1. Cu16Cd8Sn7SiTe32 (space group I-42m, #121): r2SCAN+rVV10, harmonic zero-point energy by r2SCAN 22.0 meV per atom, vibrational entropy at 298 K by r2SCAN 2771 J/(mol K)
2. RuO3 (space group P6322, #182): r2SCAN, harmonic zero-point energy by r2SCAN 75.9 meV per atom, vibrational entropy at 298 K by r2SCAN 59.6 J/(mol K)
3. ZnInSbSe (space group R3m): r2SCAN+rVV10, harmonic zero-point energy by r2SCAN 23.3 meV per atom, vibrational entropy at 298 K by r2SCAN 169.6 J/(mol K)
4. CdInAsS (space group R3m, #160): r2SCAN+rVV10, harmonic zero-point energy by r2SCAN 29.5 meV per atom, vibrational entropy at 298 K by r2SCAN 151.2 J/(mol K)
5. Ag16BiGa8Al7Te32 (space group I-4, #82): r2SCAN+rVV10, harmonic zero-point energy by r2SCAN 23.4 meV per atom, vibrational entropy at 298 K by r2SCAN 2816 J/(mol K)